Calculated properties

crystal	symmetry	theory	result
Co2InMg6	Immm	r²SCAN	mean Bader effective charge QB of Mg 1.39 e; mean Bader effective charge QB of Co -2.85 e; mean Bader effective charge QB of In -2.65 e
PRbS10V2	Pc	r2SCAN+rVV10	mean Bader effective charge QB of Rb 0.85 e; mean Bader effective charge QB of V 1.52 e; mean Bader effective charge QB of P 1.75 e; mean Bader effective charge QB of S -0.56 e
alpha-O8V2Zn3	-	r²SCAN	mean Bader effective charge QB of Zn 1.43 e; mean Bader effective charge QB of V 2.27 e; mean Bader effective charge QB of O -1.10 e
TaVIrPt	Pmmm	r²SCAN	mean Bader effective charge QB of Ta 1.38 e; mean Bader effective charge QB of V 1.10 e; mean Bader effective charge QB of Ir -1.19 e; mean Bader effective charge QB of Pt -1.29 e